We ran PET-OMAD-S (machine-learned potential) on HfSnS4 (Pmma) and found that its cell volume V (Z = 2) is 295.9 Å³. We ran r2SCAN+D4 on monoclinic MoLiO₃Cl (P2₁/m, No. 11) and found that its unit cell volume is 176.5 Å³ and its number of atoms in the cell is 12.